r2SCAN+U predicts that CaNiC2O6 in R-3, #148 has a vibrational free energy at 50 K of 105 meV per atom, a vibrational free energy at 100 K of 103 meV per atom, a vibrational free energy at 200 K of 96 meV per atom, a vibrational free energy at 298 K of 83 meV per atom, a vibrational free energy at 600 K of 12 meV per atom and a vibrational free energy at 1000 K of -131 meV per atom.
r²SCAN gives EuNa2Ge6O14 in C2, #5 a cell volume per atom of 12.5 A^3/atom.
evGW0@r2SCAN predicts that Ba3HfZr2O9 (barium hafnium zirconium oxide) in P-3m1, #164 (applied [0001]–[11-20] shear of +3.38%) has a calculated electronic band gap of 4.95 eV.
r2SCAN+rVV10 predicts that XeNO3F in P2_1/c, #14 has a calculated electronic band gap of 3.12 eV.
r²SCAN gives NaGeTaO5 in C2/c, #15 a net magnetic moment μ of 0.00 μ_B/atom.
r²SCAN predicts that Sr2Ag3Ga5 intermetallic in P-4m2, #115 has an ε′(633 nm) of -8.6 and an imaginary part of the dielectric constant at a wavelength of 633 nm of 17.
HSE06 gives Ru_La in a-La0.4O0.6 (remark: this method missed its lab check; a learned potential made the glass) a standard deviation of the vertical -1 → 0 trap level above the valence band edge, taken over sites of 0.19 eV.
r2SCAN+U predicts that HgCu2Ba4Tl2O10 in I4/mmm, #139 has a net magnetic moment μ of 0.00 μ_B/atom.
HSE06 gives C_Si in a-Si0.3333O0.6667 (site-to-site average) (remark: this method failed its lab check; a learned potential made the glass; HSE06 spreads holes too much in silica; often metastable) an ε(1-/0) − Ev of 7.24 eV and an Ec − ε(1-/0) of 0.25 eV.
r²SCAN predicts that a (100) slab of Ca4IrGa3 intermetallic in Pmm2, #25 (top layer Ca2IrGa, then Ca2Ga2) has a work function of 2.97 eV.
r²SCAN predicts that Na2Zn2Al intermetallic in Immm, #71 has a ΔEf of -0.01 eV per atom.
r2SCAN+rVV10 gives SnWSe3Te in P3m1, #156 (remark: without LO-TO splitting) a highest phonon wavenumber at q = 0 (without LO–TO splitting) of 292 cm-1.
r²SCAN predicts that BaSrCa2Rh intermetallic in P4/mmm, #123 has a net magnetic moment μ of 0.21 μ_B/atom.
r²SCAN predicts that Zn4InAs3 (zinc indium arsenide) in R-3m, #166 has an ε″ (interband, 0.5 eV) of 1.1, an ε″ (interband, 0.75 eV) of 1.9, an ε″ (interband, 1 eV) of 5.9, an ε″ (interband, 1.25 eV) of 5.9, an ε″ (interband, 1.5 eV) of 5.3 and an ε″ (interband, 2 eV) of 15.
r2SCAN+rVV10 predicts that Rb4KCuSb2 (rubidium potassium copper antimonide) in R-3m, #166 has a calculated direct band gap of 1.27 eV and a calculated Eg^SOC of 1.11 eV.
r²SCAN gives Sc5Hf5Sn6 intermetallic in Amm2, #38 a DOS at EF of 0.49 per eV per atom.
r²SCAN predicts that Na3Mn2USe6 in C2/m has a formation energy relative to the convex hull of 0.0 meV per atom, an atomization energy per atom of 3.82 eV per atom, a density ρ of 5.26 g cm⁻³ and a formation enthalpy with spin-orbit coupling of -1.298 eV per atom.
r2SCAN with HSE06 band edges predicts that H_i in ZrP2S6 in P4_2/m, #84 (in the growth regime where the defect forms most readily) has a formation energy at the VBM for charge state +1 of -0.05 eV and a formation energy at the VBM for charge state -1 of 3.58 eV.
r²SCAN predicts that MgZnGeO4 in Imma has a calculated Eg^dir of 3.001 eV.
r2SCAN+rVV10 gives Rb6SbO5Cl in F-43m a ΔE(VB1–VB2) of 0.00 eV.
r²SCAN gives the (10-10) surface of Mn6Ge2B in P-62m (ending in Mn over Ge) a work function of 4.20 eV.
GAM gives LaMoN3 in P21/m (+1% biaxial strain in the (001) plane) a me* of 1.46 m₀.
r²SCAN gives LaIr2P (lanthanum iridium phosphide) in Cmcm, #63 an ε′(633 nm) of 6.8 and an imaginary part of the dielectric constant at a wavelength of 633 nm of 21.
r²SCAN predicts that LaNi4Si4 (lanthanum nickel silicide) in I4/m, #87 has a partial DOS of La 5d states at EF per eV and La atom of 1.32, a partial DOS of La 4f states at EF per eV and La atom of 0.073, a partial DOS of Ni 3d states at EF per eV and Ni atom of 0.24 and a partial DOS of Si 3p states at EF per eV and Si atom of 0.18.